Simulation summary

tetragonal SrHBr in P4/nmm | r²SCAN+rVV10 | orientation-averaged dn/dp 13.31 10⁻³ per GPa | stress-optical constant C_max 3.05 per TPa | maximum acousto-optic figure of merit M_2 for longitudinal waves 9.90 10⁻¹⁵ s³/kg
Ba2PBr in R-3m | r²SCAN+rVV10 | orientation-averaged dn/dp 30.17 10⁻³ per GPa | stress-optical constant C_max 15.1 per TPa | maximum acousto-optic figure of merit M_2 for longitudinal waves 48.79 10⁻¹⁵ s³/kg | maximum Brillouin figure of merit n⁷p²/(ρv) 872.2 10⁻⁹ m² s/kg